formula, space group, theory, remark, magnetic moment [μB/formula unit]
BaFeIrAs2, I-4m2, r²SCAN, -, 0.00
monoclinic ZnVF5, "C2/c, #15", r2SCAN+U, -, 0.00
Mg2Pd2Ga, Immm, r²SCAN, -, 0.00
monoclinic CuV4O11, "Cm, #8", r²SCAN, -, 1.00
monoclinic Y2Co3Si5, "C2/c, #15", r²SCAN, -, 0.00
orthorhombic MgSn2O3, "Cmcm, #63", HSE06+D3, -, 0.00
RbCr2F6, P2/m, r2SCAN+U, -, 0.00
monoclinic La8Ge3Sb3, "C2, #5", r2SCAN+rVV10, -, 1.88
CrNbCSi, R3m, LAK, another spin order may be lower, 2.07
orthorhombic Mn2B2Ge, "Cmmm, #65", r²SCAN, another spin order may be lower, 2.69
rhombohedral Ti2VB4C, "R-3m, #166", r²SCAN, -, 0.00
monoclinic Cr3S4, -, r²SCAN, -, 0.00
monoclinic MnTe2O6, "P21/c, #14", PBE+U, other calculations of this phase find no net moment, 3.00
monoclinic SrCaLaCu2ZnSi3, "C2/m, #12", r²SCAN, -, 0.00
Cr2AlC MAX phase, -, r²SCAN, in its own antiferromagnetic order, 0.00
cubic Ti2PdAg, "Fm-3m, #225", vdW-DF2, another spin order may be lower, 1.92
monoclinic BaCuN, "C2/c, #15", r2SCAN+rVV10, -, 0.00
orthorhombic Ba2VO3H, "Immm, #71", HSE, -, 0.00
rhombohedral Na2Nb4O11, "R3c, #161", r²SCAN, -, 0.00
triclinic V2Ti2O7, "P-1, #2", PBEsol+U, other calculations of this phase find no net moment, 4.00
monoclinic ZrTi5O12, "Cm, #8", r²SCAN, -, 0.00
hexagonal LiFeAs, "P63mc, #186", r²SCAN, -, 0.00
tetragonal Sm5Ir2O12, "I41/a, #88", r²SCAN, 4f moments left out, 3.00
orthorhombic Zr4MnAl7, "Amm2, #38", r²SCAN, another spin order may be lower, 2.82
Co2BC3, Fmmm, GGA-PBEsol, doubtful, 0.27
triclinic MnSnF4, "P-1, #2", r2SCAN+U, -, 0.00
Cs2Li2As, R-3m, r2SCAN+rVV10, -, 0.00
monoclinic InCoGaF6, "C2, #5", rMS-RPBEl, another spin order may be lower, 3.00
Fr2AgF6, I4/mmm, r²SCAN, -, 0.00
orthorhombic NbOF3, "Imm2, #44", HSE06+D3, -, 0.00
Tl3BiSnSe4, P3m1, r²SCAN, -, 0.00
monoclinic BiCuTiO4, "P21/c, #14", r2SCAN+rVV10, -, 0.00